Crystal, Symmetry, Method, Unit cell volume (20 atoms) [Å³]
magnesium tetraboride (MgB₄), No. 62, PBE0, 176.6